First-principles data

Task: estimate the rVV10 result for Na3Hg in Fm-3m.
Answer: unit-cell volume 449.8 Å³, number of atoms in the cell 16 and volume per atom 28.11 Å³

Task: estimate the PET-OMat-S+D3(BJ) (machine-learned potential) result for PbCd5SeS4Te in Cm.
Answer: unit-cell volume 672.9 Å³ and number of atoms in the cell 24

Q: What does PBE give for Mg2CdZn3O6 in P3m1?
A: The unit-cell volume (12 atoms) is 126.6 Å³.

Task: estimate the r2SCAN result for AgCuF4 in I4/mcm.
Answer: unit-cell volume 304.3 Å³ and number of atoms in the cell 24

Task: estimate the r2SCAN+D3(BJ)+SOC result for V4Mo3 in R-3m.
Answer: unit-cell volume (hexagonal axes, 21 atoms) 292.5 Å³ and volume per atom 13.93 Å³

Q: What does r2SCAN+rVV10 give for CsLiBrCl in Cmcm?
A: The unit-cell volume is 493.6 Å³ and the number of formula units Z is 4.

Task: estimate the r2SCAN+rVV10 result for C16H17BrClNO2 in P-1.
Answer: unit-cell volume 757.7 Å³ and number of formula units Z 2

Q: What does r2SCAN+SOC give for Li2CuSn2 in I4_1/amd?
A: The unit-cell volume is 376.4 Å³ and the number of atoms in the cell is 20.

Q: What does PBE+D3(BJ) give for SiGe3C2O4 in C2?
A: The unit-cell volume (20 atoms) is 236.0 Å³.

Q: What does r2SCAN give for Cs2CuF8 in C2/m?
A: The unit-cell volume is 403.3 Å³ and the number of formula units Z is 2.

Task: estimate the HSE06 result for NdB6 in Pm-3m.
Answer: unit-cell volume (7 atoms) 69.93 Å³

Task: estimate the PBE result for Li6S2HCl in C2.
Answer: unit-cell volume 349.3 Å³, number of atoms in the cell 20 and volume per atom 17.46 Å³